| Compound | Space group | Theory | C44 [GPa] | ν_VRH | Theoretical Vickers hardness (H_v, empirical model) [GPa] | Longitudinal sound velocity v_l (polycrystalline) [km/s] | Polycrystalline shear wave velocity [km/s] | θ_D from elastic constants [K] |
|---|---|---|---|---|---|---|---|---|
| Ga8PAs4Sb3 | R3m | PET-MAD-S 1.6 (machine-learned potential) | 32.99 | 0.242 | 5.527 | 4.519 | 2.637 | 298.9 |